TiSi2O6 (space group C2/c), Mn on Ti's site | r2SCAN with HSE06 band edges (remark: further charges may be stable) | unpaired electron count at charge 0 3 | unpaired electron count at charge -1 4 | unpaired electron count at charge -2 5
ZnRhF<sub>7</sub> (space group Imma, No. 74) | r²SCAN | Zn-projected mean phonon frequency 184 cm⁻¹ | Rh-projected mean phonon frequency 285 cm⁻¹ | F-projected mean phonon frequency 313 cm⁻¹